Calculated properties

[RPBE] praseodymium calcium oxyborate (space group Cm) (remark: 4f levels left out): theoretical minimum direct energy gap = 4.40 eV
[r²SCAN with HSE06 band edges] KTP-type potassium germanyl phosphate, nitrogen substitutional on oxygen, site 4a: 0.11 0.81 0.53: photoluminescence linewidth at 300 K for recombination of a conduction-band electron with the defect in charge state 0 = 0.86 eV
[r²SCAN+rVV10] dipotassium tetrathiomolybdate (space group Pnma) (remark: without LO-TO splitting): highest Γ-point phonon frequency = 515 1/cm
[DFT-r2SCAN] Zn3Pt2Zr2 (space group C2/m): plasma frequency ωp = 4.31 eV, root-mean-square Fermi velocity = 5.13 ×10⁵ m/s, product of electrical resistivity ρ and carrier mean free path λ = 14.8 ×10⁻¹⁶ Ω m², minimum unscreened plasma frequency = 3.70 eV, ωp,max = 4.99 eV, product of bulk resistivity and mean free path (ρ0λ) along the optimal axis = 12.2 ×10⁻¹⁶ Ω m²
[DFT-HSE06] fluorite calcium fluoride, interstitial fluorine (remark: the host may rearrange around F_i(+1)): E(0/+1) - E_VBM = 0.77 eV, E_CBM - E(0/+1) = 8.68 eV
[r²SCAN + spin-orbit coupling] GaSr2GeN (space group P2_1/m), hole transport (remark: The undoped crystal's own electrons and holes change the coefficient by 10 μV/K or more up to 10¹⁸ per cm³ at 300 K, up to 10¹⁹ at 600 K and up to 10²⁰ at 900 K, and the second set's often at heavier doping and lower temperature too. Those values hang on the gap, and on giving electrons and holes the same relaxation time. r2SCAN usually makes a gap too narrow. HSE06 gives these bands a gap of 0.50 eV): Seebeck coefficient at 900 K and a carrier concentration of 1e+18 cm⁻³ = 108 uV/K, Seebeck coefficient at 900 K and a carrier concentration of 1e+19 cm⁻³ = 133 uV/K, Seebeck coefficient at 900 K and a carrier concentration of 1e+20 cm⁻³ = 175 uV/K, Seebeck coefficient at 900 K and a carrier concentration of 1e+21 cm⁻³ = 53 uV/K
[r²SCAN+U+rVV10] nickel(II) hexafluoroantimonate (space group P-1), 300 K: median free path of the heat carriers = 11 nm, median group speed of heat-conducting phonon modes = 1.9 km/s, median lifetime of the phonons responsible for heat conduction = 5.6 ps
[r²SCAN shifted to the HSE06 gap] PbCa3Na2O6 (space group C2/m): E_onset (direct absorption, α = 1/μm) = 3.24 eV, theoretical blueshift of the absorption onset from the bandgap = 0.11 eV, E_onset (direct absorption, α = 10/μm) = 3.62 eV, 589 nm absorption coefficient due to k-conserving transitions = 0.00 per μm, limiting efficiency of a 0.5-micrometre-thick solar cell based on the direct absorption spectrum = 2.5 %
[DFT-r2SCAN] CsCl-type RhMg(111) slab, Rh-terminated, with Mg beneath: WF = 4.37 eV
[DFT-PBEsol] SnNi (space group P6_3/mmc), under uniaxial strain of -0.75% in the [0001] direction: wavenumber of the lowest-lying optical phonon at the Brillouin zone centre (negative if imaginary) = 138.9 1/cm
[rVV10] MgCo4In3 (space group P4/mmm): V/N = 15.0 Å3/atom
[PET-OMAD-S (machine-learned potential)] AlBN2 (space group Pmc21): Debye temperature from elastic wave velocities = 1147 K
[r²SCAN+rVV10 shifted to the HSE06 gap] CaTe2F10 (space group C2/c): zero-frequency electronic refractive index = 1.63, high-frequency dielectric constant ε∞ = 2.66, refractive index at a wavelength of 589 nm = 1.65, Δn(λ → ∞) = 0.057, optical birefringence at 589 nm = 0.061, Abbe number Vd = 49
[DFT-r2SCAN] AlMn8Zr3 (space group Cm): nearest-neighbour Mn–Mn distance = 2.45 Å, NN Mn–Al separation = 2.85 Å, NN Zr–Mn separation = 2.89 Å
[AMSET without the carriers' screening of phonons (r²SCAN's bands fitted to HSE06's, with spin-orbit coupling)] CdTe2 (space group Pa-3), temperature: 600, bands: hse06, carriers: holes, doping: 19: AMSET thermopower at 600 K for 10¹⁹ cm⁻³ hole doping = 400 uV/K, peak thermoelectric power factor (PF) for holes calculated with AMSET at 600 K = 25.6 μW/(cm K²), maximum p-type power factor along the best axis at 600 K from AMSET = 25.6 μW/(cm K²), thermoelectric power factor (PF) anisotropy ratio, best/worst axis, with hole doping optimized for the best axis (AMSET, T = 600 K) = 1.0, figure of merit zT at 600 K and optimal hole doping, using an assumed value of κl = 0.87
[DFT-r2SCAN] BaSbO2Cl (space group Cmcm): Pugh's ratio B/G = 2.05, longitudinal speed of sound = 3.92 km/s, vt = 2.13 km/s, Debye-averaged speed of sound = 2.38 km/s, Debye temperature = 256 K, amorphous limit of the lattice thermal conductivity = 0.60 W/(m·K)
[HSE06 + spin-orbit coupling] ZrGeTe4 (space group Cmc2_1), negative charge carriers (e⁻): Seebeck coefficient at 600 K and a carrier concentration of 1e+18 cm⁻³ = -553 uV/K, Seebeck coefficient at 600 K and a carrier concentration of 1e+19 cm⁻³ = -368 uV/K, Seebeck coefficient at 600 K and a carrier concentration of 1e+20 cm⁻³ = -190 uV/K, Seebeck coefficient at 600 K and a carrier concentration of 1e+21 cm⁻³ = -57 uV/K
[DFT-r2SCAN] sodium trititanate (space group P2_1/m): band center of the strongest IR absorption = 432 1/cm, band strength A of the most intense IR absorption = 3518 km/mol, total infrared intensity = 15030 km/mol, highest LO frequency of the IR-active modes = 955 1/cm
[DFT-r2SCAN] Ag2GeS3 (space group Cmc2_1): k²_max (thickness-shear mode) = 3.0 %, maximum e31,f = 0.29 C m⁻², maximum energy harvesting figure of merit = 1.0 GPa
[DFT-PBEsol] M-Nb2O5 (space group I4/mmm): electron band mass = 0.49 m₀ [observed: Nb2O5 (α): electron mass 4 m_e (oxygen-deficient, n-type, Seebeck effect)]
[DFT-r2SCAN] Ti5Si3 on AlGaN2(000-1): interface energy = 0.09 J m-2
[DFT-HSE06] TaSi2 (space group Cmcm) (remark: without LO-TO splitting): highest Γ-point phonon frequency = 446 1/cm
[DFT-r2SCAN] BiPd2Ca (space group Pmmn): small-sphere absorption in water over the 400–700 nm range = 21 μm²/μm³, small-sphere absorption in water over the 700–1350 nm range = 7.5 μm²/μm³
[DFT-HSE06] strontium telluride (space group P6_3/mmc), under 1.5 GPa: a-axis lattice constant = 4.586 Å, cell length c = 8.011 Å, density ρ = 4.898 g cm⁻³, mean NN distance = 3.320 Å, minimum first-shell distance around Te = 3.320 Å, longest center-to-vertex distance in the Te coordination polyhedron = 3.320 Å [observed: SrTe (rock-salt, Fm-3m) at ambient pressure: density 4.83 g/cm³]